Simulation summary

At the PBE0 level, CsSrI3 [Pnma] shows an electronic band gap at the PBE0 level of 5.78 eV. According to PBE0, La2MgZrO6 [P21/m] has an electronic band gap at the PBE0 level of 6.25 eV. At the PBE0 level, monoclinic Cs2NH2F [Cm, #8] shows an electronic band gap at the PBE0 level of 4.69 eV. According to PBE0, MgBe2Cl6 [C2] has an electronic band gap at the PBE0 level of 7.95 eV. At the PBE0 level, trigonal FeCaNaF6 [P-31c, #163] shows an electronic band gap at the PBE0 level of 6.26 eV. According to PBE0, monoclinic Ga2LiBrCl6 [Cc, #9] has an electronic band gap at the PBE0 level of 6.31 eV.